crystal, space group, method, result
BaHfN2, "P4/nmm, no. 129", r²SCAN, unit cell volume (Z = 2) 142.7 Å³; volume per atom 17.84 Å³
In2GeO, "I-42d, no. 122", SevenNet-l3i5 (machine-learned potential), unit cell volume (16 atoms) 377.1 Å³
K4Ta4Si3O18, "P-43m, no. 215", r²SCAN, unit cell volume 397.6 Å³; number of formula units Z 1
WAu5, "Cmmm, no. 65", HSE, unit cell volume 205.8 Å³; number of atoms in the cell 12
Mg3Al2O6, "R-3m, no. 166", r²SCAN, unit cell volume (hexagonal axes) 330.0 Å³; number of formula units Z 3; volume per atom 10.00 Å³
CsCl-type PdMg, -, WC, unit cell volume 31.28 Å³; number of atoms in the cell 2
double perovskite La2CrFeO6, "P21/c, no. 14", PBE+U, unit cell volume (20 atoms) 248.2 Å³
SnSSe, P1, GGA-PBEsol, unit cell volume 345.3 Å³; number of atoms in the cell 12; volume per atom 28.77 Å³